Calculated properties

Within DFT (r2SCAN), NiSn2P3 in Cm, no. 8 is found to have a computed E_gap of 0.00 eV.